First-principles data

| Compound | Space group | Case | Functional | Average isomer shift relative to CaSnO$_3$ or SnO$_2$ [mm/s] |
|---|---|---|---|---|
| Sr3Pd2Sn2 | Pbcm | 119Sn Mössbauer spectrum | r2SCAN | 1.80 |
| tetragonal Ba$_2$RhAu$_3$Sn$_4$ | #115 | 119Sn Mössbauer spectrum | r2SCAN | 2.01 |